{"formula": "L12 Ni3Pt", "sg": "No. 221", "xc": "DFT-PBEsol", "magnetic moment [μB per formula unit]": 2.38}
{"formula": "cubic manganese silicide (MnSi)", "sg": "No. 216", "xc": "DFT-PBE", "remark": "another spin order may be lower", "magnetic moment per formula unit [μB]": 2.55}
{"formula": "trigonal Ca2MnZnO2SeS", "sg": "No. 156", "xc": "DFT-HSE06", "remark": "another spin order may be lower", "total spin moment per formula unit [μB]": 5.00}
{"formula": "ZnFe5O9", "sg": "P21/c", "xc": "r2SCAN+U", "total magnetic moment per formula unit [μB]": 0.00}
{"formula": "monoclinic Gd(NO3)(OH)2", "sg": "No. 4", "xc": "PBE+D3", "remark": "in its own antiferromagnetic order", "net magnetic moment [μB per formula unit]": 0.00}
{"formula": "tetragonal AgGaAlP5", "sg": "No. 82", "xc": "DFT-r2SCAN", "total magnetic moment per formula unit [μB]": 0.00}
{"formula": "tetragonal MnPtCo2", "sg": "No. 123", "xc": "DFT-PBEsol", "total spin moment per formula unit [μB]": 2.76}
{"formula": "Mn3Cr3O8", "sg": "R-3m", "xc": "vdW-DF-cx", "remark": "not the ground state", "total spin moment [μB per formula unit]": 22.97}